DFT results

compound, space group, method, result
rhombohedral Ag₃Al₂F₉, R3̄c, r²SCAN shifted to the HSE06 gap, refractive index in the long-wavelength limit 1.56; high-frequency dielectric constant ε∞ 2.44; refractive index n (λ = 589 nm) 1.57; static electronic birefringence 0.017; birefringence at 589 nm 0.018; Abbe number Vd 70
trigonal InAlW₂O₈, P3̄m1, r²SCAN+U shifted to the HSE06 gap, refractive index in the long-wavelength limit 1.93; high-frequency dielectric constant ε∞ 3.71; refractive index n (λ = 589 nm) 1.98; static electronic birefringence 0.034; birefringence at 589 nm 0.031; Abbe number Vd 26
Li2TlInTe4, I-4, r²SCAN+rVV10 shifted to the HSE06 gap, refractive index in the long-wavelength limit 2.76; high-frequency dielectric constant ε∞ 7.60; refractive index n (λ = 589 nm) 3.59; static electronic birefringence 0.002; birefringence at 589 nm 0.060; direct absorption onset at α = 1 μm⁻¹ 1.77 eV
tetragonal Na₂CaEuF₈, I4̄m2, r²SCAN shifted to the HSE06 gap, refractive index in the long-wavelength limit 2.26; high-frequency dielectric constant ε∞ 5.11; refractive index n (λ = 589 nm) 1.24; static electronic birefringence 0.400; birefringence at 589 nm 0.155; direct absorption onset at α = 1 μm⁻¹ 0.81 eV
rhombohedral Fr₄HgSb₂, R3̄m, r²SCAN+rVV10 shifted to the HSE06 gap, refractive index in the long-wavelength limit 2.50; high-frequency dielectric constant ε∞ 6.26; refractive index n (λ = 589 nm) 3.34; static electronic birefringence 0.515; birefringence at 589 nm 1.378; direct absorption onset at α = 1 μm⁻¹ 1.86 eV
tetragonal Fr₄TlF₅, I4, r²SCAN shifted to the HSE06 gap, refractive index in the long-wavelength limit 1.67; high-frequency dielectric constant ε∞ 2.78; refractive index n (λ = 589 nm) 1.69; static electronic birefringence 0.002; birefringence at 589 nm 0.003; Abbe number Vd 43
monoclinic Sr₂InWO₆, P2₁/c, r²SCAN+U shifted to the HSE06 gap, refractive index in the long-wavelength limit 2.11; high-frequency dielectric constant ε∞ 4.46; refractive index n (λ = 589 nm) 2.07; static electronic birefringence 0.034; birefringence at 589 nm 0.099; direct absorption onset at α = 1 μm⁻¹ 1.86 eV
cubic Fr₂RbCrF₆, Fm3̄m, r²SCAN+U shifted to the HSE06 gap, refractive index in the long-wavelength limit 1.55; high-frequency dielectric constant ε∞ 2.39; refractive index n (λ = 589 nm) 1.56; Abbe number Vd 82; direct absorption onset at α = 1 μm⁻¹ 8.35 eV; calculated blueshift of the absorption onset from the bandgap 2.42 eV
monoclinic Cd₂FeI₆, C2/m, r²SCAN+U+rVV10 shifted to the HSE06 gap, refractive index in the long-wavelength limit 2.24; high-frequency dielectric constant ε∞ 5.02; refractive index n (λ = 589 nm) 2.35; static electronic birefringence 0.067; birefringence at 589 nm 0.085; Abbe number Vd 14
cubic La₂Tc₂O₇, Fd3̄m, r²SCAN shifted to the HSE06 gap, refractive index in the long-wavelength limit 2.32; high-frequency dielectric constant ε∞ 5.36; refractive index n (λ = 589 nm) 2.43; Abbe number Vd 12; direct absorption onset at α = 1 μm⁻¹ 3.00 eV; calculated blueshift of the absorption onset from the bandgap 0.23 eV
orthorhombic Li₂AsHS₄, Pmn2₁, r²SCAN shifted to the HSE06 gap, refractive index in the long-wavelength limit 2.06; high-frequency dielectric constant ε∞ 4.25; refractive index n (λ = 589 nm) 2.15; static electronic birefringence 0.023; birefringence at 589 nm 0.013; Abbe number Vd 14
orthorhombic Ca₂CdAsP, Cmc2₁, r²SCAN+rVV10 shifted to the HSE06 gap, refractive index in the long-wavelength limit 2.96; high-frequency dielectric constant ε∞ 8.74; refractive index n (λ = 589 nm) 3.57; static electronic birefringence 0.090; birefringence at 589 nm 0.301; direct absorption onset at α = 1 μm⁻¹ 2.04 eV
orthorhombic Mg₂(O₂)F₅, Cmmm, r²SCAN shifted to the HSE06 gap, refractive index in the long-wavelength limit 1.80; high-frequency dielectric constant ε∞ 3.24; refractive index n (λ = 589 nm) 2.13; static electronic birefringence 0.587; birefringence at 589 nm 1.000; direct absorption onset at α = 1 μm⁻¹ 2.25 eV
monoclinic Sr₂IrNbO₆, C2/m, r²SCAN shifted to the HSE06 gap, refractive index in the long-wavelength limit 2.39; high-frequency dielectric constant ε∞ 5.71; refractive index n (λ = 589 nm) 2.54; static electronic birefringence 0.016; birefringence at 589 nm 0.016; Abbe number Vd 11
C8H24O4P2S, P42/nmc, r²SCAN+rVV10 shifted to the HSE06 gap, refractive index in the long-wavelength limit 1.62; high-frequency dielectric constant ε∞ 2.61; refractive index n (λ = 589 nm) 1.63; static electronic birefringence 0.015; birefringence at 589 nm 0.016; Abbe number Vd 65
rhombohedral cesium nonachlorodithallate(III), R3̄c, r²SCAN+rVV10 shifted to the HSE06 gap, refractive index in the long-wavelength limit 1.85; high-frequency dielectric constant ε∞ 3.42; refractive index n (λ = 589 nm) 1.91; static electronic birefringence 0.043; birefringence at 589 nm 0.057; Abbe number Vd 18